crystal; symmetry; method; remark; result
calcite-type LuBO3; -; GGA-PBEsol; -; "volume of the unit cell (hexagonal axes) 337.2 Å³; number of formula units Z 6"
tetragonal HgCdZn; I4mm; r2SCAN meta-GGA; -; "cell volume V 122.8 Å³; number of atoms in the cell 6; volume per atom 20.46 Å³"
rhombohedral BiFeO3; R3c; r2SCAN meta-GGA; "not the ground state; doubtful"; "unit cell volume (hexagonal axes) 380.5 Å³; number of atoms in the cell 30"
orthorhombic YTi5Pt5AuGe6; Pmm2; GGA-PBEsol; -; "unit cell volume 325.3 Å³; number of formula units Z 1"
SnSeO5; C2/c; r2SCAN meta-GGA; -; "unit cell volume 402.5 Å³; number of atoms in the cell 28"
trigonal B2NSb; P3m1; SevenNet-0 (machine-learned potential); doubtful: it relaxed to a cell whose proportions differ from the given one's by over 8%; unit cell volume (Z = 1) 45.15 Å³
rhombohedral Ga3B2P5; R3m; PET-OMAD-S (machine-learned potential); -; cell volume V (hexagonal axes, 30 atoms) 493.9 Å³
monoclinic Ti3Nb2Ru5; P2/m; GGA-PBEsol; -; "unit-cell volume (Z = 1) 146.4 Å³; volume per atom 14.64 Å³"
monoclinic AsP3Te6; Cm; rVV10; -; "volume of the conventional unit cell 569.4 Å³; number of atoms in the cell 20"
Ta4As5P3; P1; GGA-PBEsol; -; "conventional cell volume 202.0 Å³; number of formula units Z 1"
trigonal ordered PbGe0.75Sn0.25; P3m1; r2SCAN meta-GGA; -; unit cell volume (8 atoms) 268.2 Å³
orthorhombic ZrAuSn; Pnma; PET-MAD-S 1.6 (machine-learned potential); doubtful: it relaxed to a cell whose proportions differ from the given one's by over 8%; unit cell volume (Z = 4) 251.5 Å³
alpha-Ta; -; GGA-PBE; -; "unit cell volume 36.53 Å³; number of atoms in the cell 2"
rhombohedral Pd3Sn2S2; R-3m; SG4; -; cell volume V (hexagonal axes, 21 atoms) 390.8 Å³
orthorhombic Ca19CrS20; Aem2; r2SCAN meta-GGA; -; "unit cell volume (160 atoms) 3646 Å³; volume per atom 22.79 Å³"
Ca2MgS3; P-3m1; DFT-LDA; -; "unit cell volume 120.4 Å³; number of formula units Z 1; volume per atom 20.06 Å³"
rhombohedral Be2Mg2SeTe3; R3m; MS1; -; "cell volume V (hexagonal axes) 632.2 Å³; number of formula units Z 3"
monoclinic Nb2RuMo; C2/m; HSE06 hybrid DFT; -; volume of the unit cell (8 atoms) 127.6 Å³
tetragonal BaSc2Sb2O; P4/mmm; r²SCAN+rVV10; -; "unit cell volume 148.7 Å³; number of atoms in the cell 6; volume per atom 24.78 Å³"
orthorhombic SnSi2O6; C222; GGA-PBEsol; -; unit-cell volume (18 atoms) 292.7 Å³
tetragonal ScTa2Ru3; P4/mmm; PET-OMAD-S (machine-learned potential); -; "cell volume V 93.84 Å³; number of formula units Z 1; volume per atom 15.64 Å³"
tetragonal RbMnF4; I4/mcm; GGA-PBE; -; "unit cell volume 445.9 Å³; number of formula units Z 4"
Y4ScSe5; I4/m; r2SCAN meta-GGA; -; "unit cell volume 464.6 Å³; number of atoms in the cell 20"
tetragonal Rb3HfF7; P4/mbm; r2SCAN meta-GGA; -; "unit-cell volume (22 atoms) 413.6 Å³; volume per atom 18.80 Å³"